We ran PBEsol on CrMo [Fd-3m] and found that its volume of the unit cell is 213.4 Å³, its number of formula units Z is 8 and its volume per atom is 13.34 Å³.
When ZnAgAuZr [Imm2] is calculated with PBEsol, the volume of the unit cell (Z = 2) is 137.9 Å³ and the volume per atom is 17.24 Å³.
We ran PET-OMat-S (machine-learned potential) on GaCu₃Ti₂ [P2/m] and found that its volume of the unit cell (6 atoms) is 84.91 Å³.
We ran r2SCAN on In [P4132] and found that its volume of the unit cell (20 atoms) is 542.5 Å³.
When MoZn₂SrN₄ [I-42d] is calculated with r2SCAN, the volume of the unit cell is 476.2 Å³ and the number of formula units Z is 4.
When Sr2Cd2SiGe [P4mm] is calculated with HSE06, the volume of the unit cell is 157.2 Å³ and the number of formula units Z is 1.
When Zr2TaC3 [P-3m1] is calculated with PBE, the volume of the unit cell (Z = 1) is 74.26 Å³.
When ZnFe [P4/mmm] is calculated with r2SCAN, the volume of the unit cell is 25.04 Å³ and the number of formula units Z is 1.
When rutile PtO2 [P42/mnm] is calculated with r2SCAN, the volume of the unit cell is 65.34 Å³, the number of formula units Z is 2 and the volume per atom is 10.89 Å³.
When Co₃Ta [I4/mmm] is calculated with r2SCAN, the volume of the unit cell (16 atoms) is 187.5 Å³.
We ran PET-OMat-S (machine-learned potential) on Re₈Mo [I4/mmm] and found that its volume of the unit cell (18 atoms) is 274.6 Å³.
We ran MACE-MPA-0 (machine-learned potential) on Zr₂CIn MAX phase and found that its volume of the unit cell (8 atoms) is 146.9 Å³ and its volume per atom is 18.36 Å³.
We ran r2SCAN on ZrYAs [P4/nmm] and found that its volume of the unit cell is 134.6 Å³ and its number of atoms in the cell is 6.
We ran HSE06+D3 on SnHgAg₂Te₃S [Cm] and found that its volume of the unit cell (16 atoms) is 473.9 Å³ and its volume per atom is 29.62 Å³.
When PdPtNi₂V₂ [Pmm2] is calculated with PBEsol, the volume of the unit cell (Z = 1) is 75.44 Å³.
When Pt₂LaSi₂ [Fmmm] is calculated with PBEsol, the volume of the unit cell is 358.3 Å³, the number of atoms in the cell is 20 and the volume per atom is 17.91 Å³.